DFT results

[LDA] Cd2HgZnTe4 (No. 115) (remark: without LO-TO splitting): highest-frequency Γ mode without LO–TO splitting = 181 cm^-1
[r2SCAN] IrBiP (P21/c) (remark: without LO-TO splitting): highest-frequency Γ mode without LO–TO splitting = 454 cm^-1
[HSE06+D3(BJ)] MgPb2I6 (No. 12), ε = +3% along [010], all other strain components zero (remark: without LO-TO splitting): highest-frequency Γ mode without LO–TO splitting = 218 cm^-1
[PET-OMat-S (machine-learned potential)] Ti2Nb2N3 (I4/mmm) (remark: without LO-TO splitting): highest-frequency Γ mode without LO–TO splitting = 629 cm^-1
[r2SCAN+U] La4Ti5Si4O22 (No. 12) (remark: without LO-TO splitting): highest-frequency Γ mode without LO–TO splitting = 1148 cm^-1
[HSE12s] RuRhAu2 (I-4m2) (remark: without LO-TO splitting): highest-frequency Γ mode without LO–TO splitting = 205 cm^-1
[HSE06] LaSeO3F (No. 11) (remark: without LO-TO splitting): highest-frequency Γ mode without LO–TO splitting = 875 cm^-1
[Stillinger-Weber (force field)] Cd4Zn2SeS3Te2 (No. 5), (001) plane strained biaxially by -3% (remark: without LO-TO splitting): highest-frequency Γ mode without LO–TO splitting = 423 cm^-1
[PBEsol] RbCsIn2Se4 (No. 187), lattice fixed to that of RbCsSc2Se4 (remark: without LO-TO splitting): highest-frequency Γ mode without LO–TO splitting = 217 cm^-1
[r2SCAN] SrAg6F8 (R-3), +1.5% uniaxial strain along [1-100] (remark: without LO-TO splitting): highest-frequency Γ mode without LO–TO splitting = 367 cm^-1
[PET-MAD-S 1.6 (machine-learned potential)] MgPd5Cd2 (No. 139) (remark: without LO-TO splitting): highest-frequency Γ mode without LO–TO splitting = 258 cm^-1
[PBEsol] Sr2ZnBiAs (Cmc21) (remark: without LO-TO splitting): highest-frequency Γ mode without LO–TO splitting = 221 cm^-1